With r2SCAN meta-GGA, we obtain for PtAgAu2 (Cm) a DOS(E_F) of 0.34 per eV per atom.
With r2SCAN meta-GGA, we obtain for hexagonal Sn4Ga2Mn6Tm (P6/mmm, #191) a DOS(E_F) of 0.60 per eV per atom.
Calculations on hexagonal In3IrLa3Ge2 (P-62m, #189) with r2SCAN meta-GGA yield a DOS(E_F) of 0.26 per eV per atom.
With r2SCAN meta-GGA, we obtain for rhombohedral Rh4MnGe2 (R-3m, #166) a DOS(E_F) of 0.32 per eV per atom.
Calculations on orthorhombic PdY4C2 (Cmcm, #63) with r2SCAN meta-GGA yield a DOS(E_F) of 0.64 per eV per atom.
Calculations on Pd15Cu4Ag (P4/mmm) with r2SCAN meta-GGA yield a DOS(E_F) of 1.06 per eV per atom.
With r2SCAN meta-GGA, we obtain for tetragonal Pt12PdV3 (P4/mmm, #123) a DOS(E_F) of 1.00 per eV per atom.
With r2SCAN meta-GGA, we obtain for tetragonal In4Y3Ge (I4/mcm, #140) a DOS(E_F) of 0.47 per eV per atom.
Calculations on tetragonal ordered Hg0.2Cd0.8O (I4/m, #87) with r2SCAN meta-GGA yield a DOS(E_F) of 0.069 per eV per atom.
With r2SCAN meta-GGA, we obtain for Sr3Rh4Sn4 (I-43m) a DOS(E_F) of 0.45 per eV per atom.
Calculations on orthorhombic AgCo2La4 (Cmcm, #63) with r2SCAN meta-GGA yield a DOS(E_F) of 0.78 per eV per atom.
With r2SCAN meta-GGA, we obtain for orthorhombic AlCo2Pr2 (Immm, #71) a DOS(E_F) of 0.57 per eV per atom.
With r2SCAN meta-GGA, we obtain for MnCo2Pt9 (P4/mmm) a DOS(E_F) of 0.80 per eV per atom.
With r2SCAN meta-GGA, we obtain for tetragonal Pt2Rh5Fe (I4/mmm, #139) a DOS(E_F) of 1.07 per eV per atom.
Calculations on Nb12RuIn3 (Pmmm) with r2SCAN meta-GGA yield a DOS(E_F) of 0.85 per eV per atom.
Calculations on orthorhombic InTi2Hf3 (Cmmm, #65) with r2SCAN meta-GGA yield a DOS(E_F) of 0.66 per eV per atom.
Calculations on hexagonal Cu2CaSi (P6_3/mmc, #194) with r2SCAN meta-GGA yield a DOS(E_F) of 0.30 per eV per atom.
With r2SCAN+rVV10, we obtain for cubic LaSb3 (Pm-3m, #221) a DOS(E_F) of 0.56 per eV per atom.
Calculations on tetragonal Rh5Ti2MgB2 (P4/mbm, #127) with r2SCAN meta-GGA yield a DOS(E_F) of 0.26 per eV per atom.
Calculations on tetragonal Ni2Li3H7 (I4/mmm, #139) with r2SCAN meta-GGA yield a DOS(E_F) of 0.036 per eV per atom.
Calculations on tetragonal SnRhNiLaP (P4/nmm, #129) with r2SCAN meta-GGA yield a DOS(E_F) of 0.59 per eV per atom.
With r2SCAN meta-GGA, we obtain for orthorhombic Cr2SrB6 (Immm, #71) a DOS(E_F) of 0.34 per eV per atom.
With r2SCAN meta-GGA, we obtain for cubic Rh4MgSe8 (F-43m, #216) a DOS(E_F) of 1.04 per eV per atom.
Calculations on rhombohedral Ni3Se8 (R-3, #148) with r2SCAN meta-GGA yield a DOS(E_F) of 0.38 per eV per atom.